First-principles data

K2InSb2 in Pnma, #62, temperature: 300
functional: Boltzmann equation in PET-MAD, on a structure that the potential relaxed and DFT didn't
direction-averaged lattice thermal conductivity at 300 K from the phonon BTE with a machine-learning interatomic potential: 0.30 W m⁻¹ K⁻¹
highest principal lattice thermal conductivity at 300 K from the Peierls–Boltzmann equation with a machine-learned force field: 0.34 W m⁻¹ K⁻¹
Boltzmann-transport lattice thermal conductivity κl along the poorest-conducting direction at 300 K from a machine-learned force field: 0.26 W m⁻¹ K⁻¹
κL anisotropy (max/min) at 300 K from the phonon BTE with an ML potential: 1.30
average isotopically pure lattice thermal conductivity at 300 K (BTE, machine-learning potential): 0.30 W m⁻¹ K⁻¹
average phonon linewidth-to-frequency ratio at 300 K from the Boltzmann transport equation with a machine-learned interatomic potential: 4.9 %